Calculated properties

formula	symmetry	case	theory	isochoric heat capacity at 298 K from r2SCAN harmonic lattice dynamics [J/(mol K)]
Cs2CeBr6	#225	element: Cs	r²SCAN+rVV10, harmonic, at constant volume	220.5
rock salt scandium monoselenide (ScSe)	#225	at: L	r²SCAN+rVV10, harmonic, at constant volume	47.2